First-principles data

compound; symmetry; case; theory; result
chalcopyrite MgGeSb2; -; temperature: 300; Boltzmann equation in PET-MAD, on a structure that the potential relaxed and DFT didn't; "orientationally averaged κph at T = 300 K from the BTE with MLIP force constants 7.08 W/m-K; MLIP-BTE lattice thermal conductivity κL in the best-conducting direction at 300 K 7.19 W/m-K; lowest principal lattice thermal conductivity (LTC) at 300 K from a phonon BTE calculation with a machine learning potential (MLP) 7.03 W/m-K; lattice thermal conductivity anisotropy ratio κ_max/κ_min at 300 K (BTE, machine-learned potential) 1.02; isotropic average of κl at 300 K in the absence of isotopic disorder (MLFF-based Boltzmann transport calculation) 7.17 W/m-K; phonon ⟨Γ/ω⟩ at 300 K (MLIP, BTE) 0.96 %"
trigonal Pt-Cu-Al compound PtCu3Al6; P3m1; -; PET-OMat-S (machine-learned potential); compression modulus 109 GPa